DFT results

C₂₄H₁₆Cl₂Cu₂N₂O₂ [P1̄, no. 2] by r2SCAN+rVV10 → elastic modulus c45 -3.7 GPa, elastic modulus c46 -4.2 GPa, elastic modulus c56 3.1 GPa
Ca₄Mg₃In [R3̄m, no. 166] by r2SCAN → In 5s orbital occupancy per atom 1.7, occupied In 5s band centre relative to E_F -5.19 eV, In 5p orbital occupancy per atom 3.7, occupied In 5p band centre relative to E_F -1.28 eV
CeNi4Cd [F-43m] by r2SCAN → Im ε_inter at ħω = 3 eV 14, Im ε_inter at ħω = 5 eV 10
Cs₆TaNbPo₈ [P4̄3m, no. 215] by HSE06 → computed lowest direct bandgap 1.825 eV, median ħω of optical transitions 4.913 eV
Bi₂O₃ [P4̄2₁c, no. 114], free carriers (electrons) by r2SCAN+SOC → peak τ-scaled power factor σS²/τ at room temperature 2.5 ×10¹⁰ W/(m K² s), peak τ-scaled power factor σS²/τ at 600 K 6.7 ×10¹⁰ W/(m K² s), peak τ-scaled power factor σS²/τ at 900 K 12 ×10¹⁰ W/(m K² s)
Sr₂Ga₅Ge₃ [P4̄m2, no. 115] by r2SCAN → principal EFG component V_zz at the Sr site -0.08 ×10²¹ V/m², η_Q(Sr) 0.58, absolute value of eQV_zz/h at the strontium nucleus 0.624 MHz, max. NQR freq. (Sr) 0.101 MHz
LaBiSnO6 [P-31c] by r2SCAN → static ε_r 15
Zn₂Ga [I4/mmm, no. 139] by r2SCAN → absorption cross section per unit volume of a small sphere in water from 400 to 700 nm 5.4 μm²/μm³, absorption cross section per unit volume of a small sphere in water from 700 to 1350 nm 2.6 μm²/μm³
La₂SnP [Cmcm, no. 63] by r2SCAN+rVV10 → mean atoms-in-molecules (AIM) charge on La 1.50 e, mean atoms-in-molecules (AIM) charge on Sn -1.18 e, mean atoms-in-molecules (AIM) charge on P -1.82 e
SrMgBiF [P4/nmm, no. 129] by r2SCAN+rVV10 (remark: without LO-TO splitting) → highest-frequency Γ mode without LO–TO splitting 286 cm⁻¹
Bi₂TeSeCl₂ [P3m1, no. 156] by r2SCAN+rVV10 → splitting of the top two valence bands 0.16 eV
CeAlSi2 [P-3m1] by r2SCAN → N(E_F) 0.38 per eV per atom
Al₄SbN₃ [P2₁, no. 4] by HSE06 → lowest optical phonon frequency at Γ (imaginary shown as negative) 102.0 cm⁻¹
CaSO₄·2H₂O [C2/c, no. 15] by r2SCAN+rVV10 → rms vibrational amplitude of calcium along a single axis at T = 298 K 0.101 Å, rms vibrational amplitude of hydrogen along a single axis at T = 298 K 0.188 Å, rms vibrational amplitude of sulfur along a single axis at T = 298 K 0.093 Å, rms vibrational amplitude of oxygen along a single axis at T = 298 K 0.130 Å
SrBeF₄ [P2₁/c, no. 14] by r2SCAN → rms vibrational amplitude of F in the a direction at 298 K 0.123 Å, rms displacement of F along the b axis at 298 K 0.122 Å, square root of the c-axis mean-square displacement (MSD) of F at 298 K 0.122 Å
BaSr₂O₃ [P3̄m1, no. 164], N substitutional on O, site 2d at 1/3 2/3 0.82 by HSE06 (remark: further charges may be stable) → ε(+1/+2) − E_v 1.14 eV, E_c − ε(+1/+2) 3.02 eV, ε(0/+1) − E_v 1.24 eV, donor ionization energy (0/+1) 2.92 eV
In₂GaBi [P2₁/m, no. 11] by r2SCAN+rVV10 → Im ε_inter at ħω = 3 eV 7.7, Im ε_inter at ħω = 5 eV 2.8
CrW₂TeO₁₂ [P1, no. 1] by r2SCAN → elastic modulus c24 -27.7 GPa, elastic modulus c25 -0.7 GPa, elastic modulus c26 0.9 GPa, elastic modulus c34 -21.8 GPa, elastic modulus c35 2.3 GPa, elastic modulus c36 1.5 GPa
Pt₂GaSi₂ [P6₃/mmc, no. 194] by r2SCAN → spectral width of the hyperbolic regime 0.00 eV, absorptive part ε_2 of the interband dielectric function averaged from 800 to 2500 nm 27
Sb₂Cl₇F₃ [C2, no. 5] by HSE06 → computed E_gap 3.1 eV
Cs2AgI [R3m] by PBEsol → harmonic average of the effective mass of holes over crystal directions 2.656 m_e, shear modulus (VRH average) 3.16 GPa, Hill Young's modulus E_H 8.37 GPa, C11 10.13 GPa, C12 6.01 GPa
Ru2MnGe [Fm-3m], on the r2SCAN structure by RPA (remark: from α-Mn) → formation energy from the elements -0.3 eV/atom
GaGeO₂ [R3̄m, no. 166] by r2SCAN → atomic volume 12 Å3/atom
AgTe₃I [Pmna, no. 53] by r2SCAN+rVV10 shifted to the HSE06 gap → refractive index n (λ → ∞) 3.00, optical permittivity ε_opt 9.00, refractive index at 589 nm 3.79, long-wavelength birefringence 0.571, birefringence (λ = 589 nm) 1.160, direct optical absorption onset E_onset at 1 μm⁻¹ 1.97 eV